First-principles data

* La2Te4O11 [C2/c, #15], at a temperature of 300 K: r2SCAN median vg (heat carriers, lowest-κ direction) 1.3 km/s, median heat-carrier lifetime in the least thermally conductive direction 11 ps
* vanadium(III) oxychloride [Pmmn, #59], at a temperature of 300 K: r2SCAN+U+rVV10 κ-weighted median phonon group velocity for transport along the most conductive direction 3.0 km/s, median τph (heat carriers, highest-κ direction) 9.1 ps
* WNi2Se4 [I-42m, #121], at a temperature of 300 K: r2SCAN+rVV10 median vg (heat carriers, lowest-κ direction) 0.99 km/s, median heat-carrier lifetime in the least thermally conductive direction 34 ps
* manganese disulfide [P-3m1, #164], at a temperature of 300 K: r2SCAN+rVV10 κ-weighted median phonon group velocity for transport along the most conductive direction 2.8 km/s, median τph (heat carriers, highest-κ direction) 18 ps
* calcium chlorite [Ccce, #68], at a temperature of 300 K: r2SCAN+rVV10 median vg (heat carriers, lowest-κ direction) 1.8 km/s, median heat-carrier lifetime in the least thermally conductive direction 14 ps
* Sc4Te5S [C2/m], at 600 K: r2SCAN+rVV10 κ-weighted median phonon group velocity for transport along the most conductive direction 1.3 km/s, median τph (heat carriers, highest-κ direction) 5.8 ps
* VBSe3 [R-3, #148], at a temperature of 600 K: r2SCAN+rVV10 median vg (heat carriers, lowest-κ direction) 1.6 km/s, median heat-carrier lifetime in the least thermally conductive direction 15 ps
* Mn5CoO12 [C2/m, #12], at a temperature of 600 K: r2SCAN+U+rVV10 κ-weighted median phonon group velocity for transport along the most conductive direction 4.4 km/s, median τph (heat carriers, highest-κ direction) 5.2 ps
* CsSbO2 [C2/c, #15], at a temperature of 300 K: r2SCAN median vg (heat carriers, lowest-κ direction) 0.95 km/s, median heat-carrier lifetime in the least thermally conductive direction 5.0 ps
* YCuO3 [Pnma], at 600 K: r2SCAN κ-weighted median phonon group velocity for transport along the most conductive direction 2.7 km/s, median τph (heat carriers, highest-κ direction) 2.9 ps
* calcium ferrite-type magnesium aluminate [Pnma, #62], at a temperature of 600 K: r2SCAN κ-weighted median phonon group velocity for transport along the most conductive direction 3.6 km/s, median τph (heat carriers, highest-κ direction) 0.56 ps
* Ba6TeS4 [Cmcm, #63], at a temperature of 300 K: r2SCAN+rVV10 median vg (heat carriers, lowest-κ direction) 1.0 km/s, median heat-carrier lifetime in the least thermally conductive direction 20 ps
* NiCa2Te4O10Cl2 [P-1, #2], at a temperature of 300 K: r2SCAN+U median vg (heat carriers, lowest-κ direction) 1.3 km/s, median heat-carrier lifetime in the least thermally conductive direction 5.0 ps
* NiBaO2 [Cmcm, #63], at a temperature of 600 K: r2SCAN+U median vg (heat carriers, lowest-κ direction) 1.9 km/s, median heat-carrier lifetime in the least thermally conductive direction 1.4 ps